DFT results

DFT (PBE) predicts that B2 CoFe (Pm-3m) has a magnetic moment per formula unit of 4.55 μB.

r2SCAN+U+rVV10 predicts that monoclinic MnGe2Cl6 (C2/m) has a magnetic moment of 0.00 μB/formula unit.

r2SCAN+rVV10 gives CdAlSiAs3 (C2221) a net moment of 0.00 μB per formula unit.

DFT (r2SCAN) predicts that tetragonal Ga5Mn2Ti (I4/mmm) has a total spin moment per formula unit of 5.97 μB.

r2SCAN+U gives double perovskite OsFeCa2O6 a net moment of 2.0 μB per formula unit.

DFT (r2SCAN) gives GaPH2Br2 (Imm2) a total spin moment per formula unit of 0.00 μB.

PBE+U gives rhombohedral Fe2BiMnO6 (R3) (remark: not the ground state) a net moment of 12.16 μB/formula unit.

hybrid DFT (HSE06) predicts that tetragonal Mn2EuLaO6 (P4/mmm) (remark: another spin order may be lower) has a magnetic moment of 14.0 μB per formula unit.

r2SCAN+rVV10 predicts that tetragonal lutetium oxysulphate (Lu2O2(SO4)) (I-42m) has a magnetic moment per formula unit of 0.00 μB.

mBEEF gives tetragonal U2N2Te (I4/mmm) a total spin moment of 4.0 μB per formula unit.

r2SCAN+rVV10 gives trigonal Zn2CuNiSb (P3m1) a net magnetic moment per formula unit of 0.00 μB.

r2SCAN+rVV10 predicts that monoclinic AgB2F8 (C2/m) has a magnetic moment per formula unit of 0.00 μB.

DFT (r2SCAN) predicts that Mg6HfAlB4 (P-6m2) has a net moment of 0.00 μB per formula unit.

r2SCAN+rVV10 gives tetragonal Pd2W3Ta11Se2 (P4mm) a magnetic moment of 0.00 μB/formula unit.

hybrid DFT (HSE06) predicts that tetragonal Ba3GeO5 (I4/mcm) has a total spin moment of 0.00 μB per formula unit.

DFT (r2SCAN) gives tetragonal MnRb2S4 (I41/amd) a total magnetic moment of 0.00 μB per formula unit.

r2SCAN+rVV10 predicts that Ag4CoS3 (P21/c) has a total magnetic moment of 0.00 μB/formula unit.

r2SCAN+rVV10 predicts that Rb2Ga12Se13 (P-6) has a magnetic moment of 0.00 μB per formula unit.

DFT (r2SCAN) gives ZnZrN2 (I-42d) a total magnetic moment per formula unit of 0.00 μB.

DFT (r2SCAN) predicts that hexagonal VTiS2 (P63/mmc) has a total magnetic moment of 0.00 μB per formula unit.

DFT (PBE) predicts that YCo2Au2As2 (Pm) has a magnetic moment per formula unit of 0.28 μB.

r2SCAN+U gives triclinic V3MgO6 (P1) a total magnetic moment of 5.0 μB/formula unit.

LDA+U gives tetragonal VTiO4 (I41md) a magnetic moment per formula unit of 1.00 μB.

DFT (r2SCAN) gives monoclinic PuNpCsO6 (C2/m) a magnetic moment of 3.00 μB per formula unit.

DFT (r2SCAN) gives marcasite-type manganese diantimonide a net magnetic moment of 0.00 μB/formula unit.

DFT (r2SCAN) gives rhombohedral AlGaMn4Mo2 (R-3m) a magnetic moment of 10.8 μB per formula unit.

r2SCAN+U predicts that rhombohedral Ni3Mg5O8 (R-3m) has a net magnetic moment of 0.00 μB/formula unit.

hybrid DFT (HSE06) predicts that L21 GaCo2Hf (remark: other calculations of this phase find no net moment) has a total spin moment of 2.95 μB/formula unit.

hybrid DFT (HSE06) gives monoclinic Lu2CaO4 (P2/m) a net magnetic moment of 0.00 μB/formula unit.

PBE+D3 predicts that CoB (Pnma) has a total spin moment per formula unit of 0.00 μB.

DFT (LDA) gives trigonal VZr2HfS8 (P3m1) (remark: another spin order may be lower) a total spin moment of 1.03 μB per formula unit.

r2SCAN+rVV10 predicts that ScZr2N2 (R-3m) (remark: the magnetic order is undecided) has a magnetic moment of 0.47 μB per formula unit.